First-principles data

- CsV2WO8 (No. 164): HSE06 magnitude of the largest W magnetic moment within atomic spheres 0.27 Bohr magnetons, magnitude of the largest V magnetic moment within atomic spheres 0.20 Bohr magnetons
- Nd2O3 (0001) covered by cubic ZnS (111)B, fit 2: r²SCAN+rVV10 W_sep 1.05 J m-2, shortest interfacial contact distance 1.86 angstrom, interface dipole barrier 0.143 eV